Computed values

At the r2SCAN+rVV10 level, the (112) facet of orthorhombic CrF$_8$Rb$_2$ (Pnma, #62) (remark: a learned potential puts a cut that couldn't be used 0.05 J/m² lower) shows a surface electron affinity at the semilocal level of 7.48 eV and a surface semilocal ionization energy of 8.06 eV.
At the r2SCAN+rVV10 level, the (100) surface of Ag3In2(PO4)3 (C2/c) shows a surface electron affinity at the semilocal level of 4.54 eV and a surface semilocal ionization energy of 6.29 eV.
At the r2SCAN+rVV10 level, the (0001) facet of rhombohedral InNbO$_3$ (R-3, #148) shows a surface electron affinity at the semilocal level of 3.52 eV and a surface semilocal ionization energy of 4.20 eV.